NpB12H12 (space group P1, No. 1); r2SCAN; magnetic polarization J 0.25 T
gamma-brass Fe2Zn11; r2SCAN; magnetic polarization J 0.24 T; spin polarisation P(E_F) -73 %
TlTiSnCl6 (space group C2/c); r2SCAN+U+rVV10; magnetic polarization J 0.045 T
Co2FeO4 (space group Imma, No. 74); r2SCAN+U; magnetic polarization J 0.33 T [measured: Co2FeO4 (spinel, Fd-3m): saturation moment per atom = 0.14 μB (0 K)]
Ti3CrIr2 (space group P4/mmm); r2SCAN; magnetic polarization J 0.047 T; spin polarisation P(E_F) -38 %
Ce2CuS4 (space group P21/m); r2SCAN; magnetic polarization J 0.006 T; spin polarisation P(E_F) -15 %
HfVO4 (space group C2/m); r2SCAN+U; magnetic polarization J 0.15 T
Ca2MnRhO6 (space group C2/m, No. 12); r2SCAN+U; magnetic polarization J 0.43 T; spin polarisation P(E_F) -100 %
C15H17CuN5O (space group P21, No. 4); r2SCAN+rVV10; magnetic polarization J 0.033 T
HfZrFeNi (space group F-43m, No. 216); r2SCAN; magnetic polarization J 0.25 T; spin polarisation P(E_F) -16 %
Sr2CuCl6 (space group P21/c); r2SCAN+rVV10; magnetic polarization J 0.053 T
RaWF6 (space group C2/m); r2SCAN+U; magnetic polarization J 0.18 T
Ba3LaIr2O9 (space group P63/mmc, No. 194); r2SCAN; magnetic polarization J 0.049 T; spin polarisation P(E_F) -70 %
BaCo2F6 (space group P-31m); r2SCAN+U; magnetic polarization J 0.49 T
Ag3SbBr8 (space group R-3m); r2SCAN+rVV10; magnetic polarization J 0.052 T; spin polarisation P(E_F) -56 %
La8RhPt2 (space group C2/m, No. 12); r2SCAN; magnetic polarization J 0.035 T; spin polarisation P(E_F) 8 %
ZrFeNi4 (space group F-43m); r2SCAN; magnetic polarization J 0.65 T; spin polarisation P(E_F) -32 %
RbNaPuBr6 (space group P-31c, No. 163); r2SCAN+U; magnetic polarization J 0.13 T
CuMnGeS4 (space group Imma, No. 74); r2SCAN; magnetic polarization J 0.32 T; spin polarisation P(E_F) 31 %
SrPdSbO6 (space group P312, No. 149); r2SCAN; magnetic polarization J 0.091 T; spin polarisation P(E_F) -100 %
LuFe6Ga6 (space group Immm); r2SCAN; magnetic polarization J 0.83 T; spin polarisation P(E_F) 52 %
Ba2ScSnO6 (space group Fm-3m, No. 225); r2SCAN; magnetic polarization J 0.081 T; spin polarisation P(E_F) -99 %
Rb3Ce2BiTe6 (space group C2/m, No. 12); r2SCAN+rVV10; magnetic polarization J 0.049 T
MnNiGe (space group P4/nmm, No. 129); r2SCAN; magnetic polarization J 0.92 T; spin polarisation P(E_F) 2 %